[r²SCAN] Ba3Pd4Sn2 (C2/m, No. 12): plasma frequency ωp = 3.28 eV, root-mean-square Fermi velocity = 4.30 ×10⁵ m/s, bulk resistivity × electron mean free path = 21.9 ×10⁻¹⁶ Ω m², lowest plasma frequency ωp = 1.22 eV, largest intraband plasma frequency = 4.41 eV, ρλ product along the best axis = 13.5 ×10⁻¹⁶ Ω m²
[r²SCAN] MgRu2Si (Fm-3m, No. 225): plasma frequency ωp = 7.45 eV, root-mean-square Fermi velocity = 5.95 ×10⁵ m/s, bulk resistivity × electron mean free path = 5.77 ×10⁻¹⁶ Ω m²
[r²SCAN] CaY3Pt8 (P3m1, No. 156): plasma frequency ωp = 2.91 eV, root-mean-square Fermi velocity = 3.43 ×10⁵ m/s, bulk resistivity × electron mean free path = 21.4 ×10⁻¹⁶ Ω m², lowest plasma frequency ωp = 2.83 eV, largest intraband plasma frequency = 3.07 eV, ρλ product along the best axis = 19.4 ×10⁻¹⁶ Ω m²
[r2SCAN+U] AgCrOF4 (P-1): plasma frequency ωp = 1.93 eV, root-mean-square Fermi velocity = 2.39 ×10⁵ m/s, bulk resistivity × electron mean free path = 43.6 ×10⁻¹⁶ Ω m², lowest plasma frequency ωp = 0.45 eV, largest intraband plasma frequency = 3.27 eV, ρλ product along the best axis = 16.7 ×10⁻¹⁶ Ω m²
[r²SCAN] Sc3Mo (Pnma, No. 62): plasma frequency ωp = 1.83 eV, root-mean-square Fermi velocity = 2.11 ×10⁵ m/s, bulk resistivity × electron mean free path = 33.6 ×10⁻¹⁶ Ω m², lowest plasma frequency ωp = 1.63 eV, largest intraband plasma frequency = 2.00 eV, ρλ product along the best axis = 27.6 ×10⁻¹⁶ Ω m²
[r²SCAN] Rh2Ga9 (P21/c, No. 14): plasma frequency ωp = 3.31 eV, root-mean-square Fermi velocity = 5.50 ×10⁵ m/s, bulk resistivity × electron mean free path = 26.8 ×10⁻¹⁶ Ω m², lowest plasma frequency ωp = 2.60 eV, largest intraband plasma frequency = 3.90 eV, ρλ product along the best axis = 20.8 ×10⁻¹⁶ Ω m²
[r²SCAN] Gd5Ga3 (P4/ncc, No. 130): plasma frequency ωp = 0.95 eV, root-mean-square Fermi velocity = 1.14 ×10⁵ m/s, bulk resistivity × electron mean free path = 68.4 ×10⁻¹⁶ Ω m², lowest plasma frequency ωp = 0.62 eV, largest intraband plasma frequency = 1.08 eV, ρλ product along the best axis = 54.7 ×10⁻¹⁶ Ω m²
[r²SCAN] Ti5MoRh4 (P4/mmm, No. 123): plasma frequency ωp = 4.07 eV, root-mean-square Fermi velocity = 3.38 ×10⁵ m/s, bulk resistivity × electron mean free path = 10.7 ×10⁻¹⁶ Ω m², lowest plasma frequency ωp = 2.05 eV, largest intraband plasma frequency = 4.77 eV, ρλ product along the best axis = 7.83 ×10⁻¹⁶ Ω m²
[r²SCAN] Ca3Cu8Ag (R3m, No. 160): plasma frequency ωp = 4.08 eV, root-mean-square Fermi velocity = 4.47 ×10⁵ m/s, bulk resistivity × electron mean free path = 15.2 ×10⁻¹⁶ Ω m², lowest plasma frequency ωp = 3.89 eV, largest intraband plasma frequency = 4.44 eV, ρλ product along the best axis = 13.8 ×10⁻¹⁶ Ω m²
[r²SCAN] BaRh6Ge3Si (P-6m2, No. 187): plasma frequency ωp = 2.95 eV, root-mean-square Fermi velocity = 3.63 ×10⁵ m/s, bulk resistivity × electron mean free path = 23.0 ×10⁻¹⁶ Ω m², lowest plasma frequency ωp = 2.83 eV, largest intraband plasma frequency = 3.19 eV, ρλ product along the best axis = 21.7 ×10⁻¹⁶ Ω m²
[r²SCAN] Sc5IrPt2 (Pbam, No. 55): plasma frequency ωp = 2.26 eV, root-mean-square Fermi velocity = 2.41 ×10⁵ m/s, bulk resistivity × electron mean free path = 26.3 ×10⁻¹⁶ Ω m², lowest plasma frequency ωp = 1.92 eV, largest intraband plasma frequency = 2.67 eV, ρλ product along the best axis = 22.1 ×10⁻¹⁶ Ω m²
[r²SCAN] NiCu (P4/nmm): plasma frequency ωp = 6.39 eV, root-mean-square Fermi velocity = 5.30 ×10⁵ m/s, bulk resistivity × electron mean free path = 7.96 ×10⁻¹⁶ Ω m², lowest plasma frequency ωp = 6.24 eV, largest intraband plasma frequency = 6.46 eV, ρλ product along the best axis = 7.48 ×10⁻¹⁶ Ω m²
[r²SCAN] SmRh3Si2 (P6/mmm, No. 191): plasma frequency ωp = 5.02 eV, root-mean-square Fermi velocity = 8.24 ×10⁵ m/s, bulk resistivity × electron mean free path = 16.8 ×10⁻¹⁶ Ω m², lowest plasma frequency ωp = 2.90 eV, largest intraband plasma frequency = 7.67 eV, ρλ product along the best axis = 7.85 ×10⁻¹⁶ Ω m²
[r²SCAN] Ta4NiP (I422, No. 97): plasma frequency ωp = 3.32 eV, root-mean-square Fermi velocity = 3.62 ×10⁵ m/s, bulk resistivity × electron mean free path = 16.8 ×10⁻¹⁶ Ω m², lowest plasma frequency ωp = 2.66 eV, largest intraband plasma frequency = 4.36 eV, ρλ product along the best axis = 9.79 ×10⁻¹⁶ Ω m²
[r²SCAN] Ta2VRu3 (Pmma, No. 51): plasma frequency ωp = 4.23 eV, root-mean-square Fermi velocity = 4.20 ×10⁵ m/s, bulk resistivity × electron mean free path = 12.1 ×10⁻¹⁶ Ω m², lowest plasma frequency ωp = 2.41 eV, largest intraband plasma frequency = 5.13 eV, ρλ product along the best axis = 8.55 ×10⁻¹⁶ Ω m²
[r²SCAN] In8Ga2Sn (C2/m, No. 12): plasma frequency ωp = 7.38 eV, root-mean-square Fermi velocity = 10.8 ×10⁵ m/s, bulk resistivity × electron mean free path = 10.3 ×10⁻¹⁶ Ω m², lowest plasma frequency ωp = 7.15 eV, largest intraband plasma frequency = 7.73 eV, ρλ product along the best axis = 9.72 ×10⁻¹⁶ Ω m²
[r²SCAN] LaNi4Pt (Cmmm, No. 65): plasma frequency ωp = 3.99 eV, root-mean-square Fermi velocity = 3.64 ×10⁵ m/s, bulk resistivity × electron mean free path = 12.7 ×10⁻¹⁶ Ω m², lowest plasma frequency ωp = 3.78 eV, largest intraband plasma frequency = 4.36 eV, ρλ product along the best axis = 10.4 ×10⁻¹⁶ Ω m²
[r²SCAN] ZrWMn (Imma, No. 74): plasma frequency ωp = 3.05 eV, root-mean-square Fermi velocity = 3.43 ×10⁵ m/s, bulk resistivity × electron mean free path = 18.9 ×10⁻¹⁶ Ω m², lowest plasma frequency ωp = 1.78 eV, largest intraband plasma frequency = 3.59 eV, ρλ product along the best axis = 13.6 ×10⁻¹⁶ Ω m²
[r²SCAN] Ni3CuC (Pm-3m, No. 221): plasma frequency ωp = 3.46 eV, root-mean-square Fermi velocity = 2.96 ×10⁵ m/s, bulk resistivity × electron mean free path = 13.3 ×10⁻¹⁶ Ω m², degree of transport spin polarisation = 33 %
[r²SCAN] La2NiGa3 (Fmmm): plasma frequency ωp = 2.91 eV, root-mean-square Fermi velocity = 2.72 ×10⁵ m/s, bulk resistivity × electron mean free path = 19.2 ×10⁻¹⁶ Ω m², lowest plasma frequency ωp = 2.63 eV, largest intraband plasma frequency = 3.09 eV, ρλ product along the best axis = 18.7 ×10⁻¹⁶ Ω m²
[r²SCAN] Sc2NiGa8 (P4/mmm, No. 123): plasma frequency ωp = 5.44 eV, root-mean-square Fermi velocity = 7.51 ×10⁵ m/s, bulk resistivity × electron mean free path = 13.2 ×10⁻¹⁶ Ω m², lowest plasma frequency ωp = 3.70 eV, largest intraband plasma frequency = 6.12 eV, ρλ product along the best axis = 10.7 ×10⁻¹⁶ Ω m²
[r²SCAN] Nb4AlB (P4/mcc, No. 124): plasma frequency ωp = 3.10 eV, root-mean-square Fermi velocity = 3.24 ×10⁵ m/s, bulk resistivity × electron mean free path = 17.6 ×10⁻¹⁶ Ω m², lowest plasma frequency ωp = 2.81 eV, largest intraband plasma frequency = 3.61 eV, ρλ product along the best axis = 13.8 ×10⁻¹⁶ Ω m²
[r²SCAN] Ho3WB7 (Cmcm, No. 63): plasma frequency ωp = 1.55 eV, root-mean-square Fermi velocity = 3.15 ×10⁵ m/s, bulk resistivity × electron mean free path = 71.1 ×10⁻¹⁶ Ω m², lowest plasma frequency ωp = 1.39 eV, largest intraband plasma frequency = 1.79 eV, ρλ product along the best axis = 55.2 ×10⁻¹⁶ Ω m²
[r²SCAN] Ba4PdIn (C2/c, No. 15): plasma frequency ωp = 1.44 eV, root-mean-square Fermi velocity = 2.36 ×10⁵ m/s, bulk resistivity × electron mean free path = 61.6 ×10⁻¹⁶ Ω m², lowest plasma frequency ωp = 1.25 eV, largest intraband plasma frequency = 1.69 eV, ρλ product along the best axis = 44.9 ×10⁻¹⁶ Ω m²